Computed values

Within DFT-r2SCAN, GaTe [I4/mcm, #140] is found to have a conventional cell volume (16 atoms) of 457.5 Å³ and a volume per atom of 28.59 Å³.
MgFeMo2O8 [C2/c, #15] was studied in r²SCAN+U, where its conventional cell volume (Z = 4) equals 529.0 Å³.
Within MACE-MPA-0+D3(BJ) (machine-learned potential), γ-GaSe is found to have a cell volume (hexagonal axes, Z = 6) of 295.0 Å³ and a volume per atom of 24.58 Å³.
Within PET-OMat-S (machine-learned potential), Mg3ZnCd2Cl6 [C2/m] is found to have a unit-cell volume (Z = 2) of 752.4 Å³.
TiSi5C6 [P3m1, #156] was studied in GFN1-xTB (tight binding), where its unit-cell volume (12 atoms) equals 135.5 Å³.
Within r²SCAN+rVV10, SrBe11As2P6 [I-4m2, #119] is found to have a conventional cell volume (40 atoms) of 574.0 Å³.
A15 Mo3Ga was studied in DFT-PBEsol, where its conventional cell volume (8 atoms) equals 118.8 Å³ and its volume per atom equals 14.85 Å³.
LiAgTc2O8 [P-3m1, #164] was studied in DFT-r2SCAN, where its volume of the unit cell (12 atoms) equals 176.4 Å³ and its volume per atom equals 14.70 Å³.
Rb2MnCl4 [I4/mmm, #139] was studied in DFT (LDA), where its unit-cell volume equals 369.9 Å³ and its number of formula units Z equals 2.
Within DFT-r2SCAN, Ca2Au3ZnGa4 [P-4m2, #115] is found to have a cell volume V of 198.7 Å³ and a number of atoms in the cell of 10.
Within PET-OMAD-S+D3(BJ) (machine-learned potential), KTaO3 [Pm-3m, #221] is found to have a unit-cell volume (Z = 1) of 62.31 Å³.
Within DFT-r2SCAN, CaMgRh4B4 [F222, #22] is found to have a unit cell volume (40 atoms) of 556.8 Å³.
Within DFT-r2SCAN, CuMg2TeO6 [P1, #1] is found to have a cell volume V of 107.0 Å³ and a number of formula units Z of 1.
Within MS2, Ta [Im-3m, #229] is found to have a cell volume (2 atoms) of 35.22 Å³ and a volume per atom of 17.61 Å³.
rock-salt CaS [Fm-3m] was studied in PET-MAD-S 1.6 (machine-learned potential), where its volume of the conventional unit cell equals 185.8 Å³ and its number of atoms in the cell equals 8.
Be2C [Fm-3m] was studied in DFT-HSE06, where its volume of the unit cell equals 79.80 Å³, its number of atoms in the cell equals 12 and its volume per atom equals 6.650 Å³.
Within DFT-PBE, In2GeSiO7 [Cm, #8] is found to have a conventional cell volume (22 atoms) of 284.3 Å³.
Ca2InCoO5 [Cc, #9] was studied in PBE+U, where its unit cell volume (36 atoms) equals 477.0 Å³.
D1a WNi4 was studied in SevenNet-l3i5 (machine-learned potential), where its volume of the unit cell equals 117.1 Å³, its number of atoms in the cell equals 10 and its volume per atom equals 11.71 Å³.
WMoSe6 [P4/mmm] was studied in DFT-PBEsol, where its unit-cell volume equals 233.8 Å³ and its number of atoms in the cell equals 8.
LaHf2Al4 [I4/mmm, #139] was studied in HISS+SOC, where its unit cell volume equals 296.3 Å³ and its number of atoms in the cell equals 14.
La2O2ClI [P4mm, #99] was studied in mBEEF (remark: doubtful: it relaxed to a cell whose proportions differ from the given one's by over 8%), where its volume of the conventional unit cell equals 148.0 Å³ and its number of formula units Z equals 1.
Within MACE-MPA-0 (machine-learned potential), Y3AsOS2 [C2/m, #12] is found to have a unit cell volume (28 atoms) of 619.5 Å³.
Within r²SCAN+rVV10, LiCd2AsI2 [I-4m2, #119] is found to have a cell volume (Z = 2) of 392.4 Å³.